Crystal & Symmetry & Method & Result \\
\hline
BaPbS2 & Pm & AM05 & unit cell volume 119.9 Å³; number of formula units Z 1 \\
NbAu₂ & Immm & r²SCAN & conventional cell volume (6 atoms) 103.5 Å³ \\
W3TeS5 & Cm & r2SCAN+rVV10 & unit cell volume 1058 Å³; number of formula units Z 6 \\
Lu₂IClBr₄ & P1 & rVV10 & cell volume 272.8 Å³; number of formula units Z 1 \\